DFT results

LiSr₂AlGe₂ [Imm2] / r²SCAN / total spin moment: 0.00 μB per formula unit